Calculated properties

When InSbSe2 [R-3m] is calculated with r2SCAN+rVV10, the mean Bader basin volume (In) is 24.6 Å³, the mean Bader basin volume (Sb) is 23.6 Å³ and the mean Bader basin volume (Se) is 29.2 Å³.
When the (20-1) surface of Ba7Sr8NiO16 [C2/m, No. 12] is calculated with r2SCAN (remark: perhaps lowered by a distortion), the surface energy is 0.6 J/m².
We ran r2SCAN on Fr4PtS [P4/mmm, No. 123] and found that its electron density of states mass is 0.34 m_e, its effective density of conduction states at 300 K is 4.9e+18 per cm³, its distance to the next conduction band is 1.65 eV, its hole mass is 6.6 m_e, its hole density of states mass is 12 m_e and its effective density of valence states at 300 K is 1.1e+21 per cm³.
When Ag2HgSiTe3Se [Cm] is calculated with r2SCAN+rVV10 and r2SCAN, the elastic constant (C44) is 17.4 GPa, the elastic constant (C55) is 19.6 GPa, the elastic constant (C66) is 8.7 GPa, the elastic constant (C15) is -0.5 GPa, the elastic constant (C25) is 1.6 GPa and the elastic constant (C35) is -0.1 GPa.
We ran r2SCAN on La2Zn [P4/mmm, No. 123] and found that its elastic constant (C11) is 65.1 GPa, its elastic constant (C12) is 17.8 GPa, its elastic constant (C13) is 28.3 GPa, its elastic constant (C33) is 48.4 GPa, its elastic constant (C44) is 32.8 GPa and its elastic constant (C66) is 23.3 GPa.
When YCo3Si7 [R-3c, No. 167] is calculated with r2SCAN, the resistivity times mean free path along worst axis is 94.6 ×10⁻¹⁶ Ω m².
When α-quartz-type GaAsO4 [P3121] is calculated with r2SCAN, the mean linear thermal expansion at 300 K is 9.0 ppm/K, the mean linear thermal expansion from 300 to 1000 K is 10.6 ppm/K, the fully quasi harmonic thermal expansion at 300 K is 9.3 ppm/K, the mean Gruneisen parameter at 300 K is 0.46, the thermal pressure at 300 K is 0.97 MPa/K and the zero point swelling is 0.80 % of volume.
We ran r2SCAN+rVV10 on Cs2AmCl6 [I4/mmm, No. 139] and found that its energy above hull is 0.0 meV/atom, its cohesive energy is 3.56 eV/atom, its density is 4.20 g/cm³ and its formation energy with spin-orbit coupling is -2.254 eV/atom.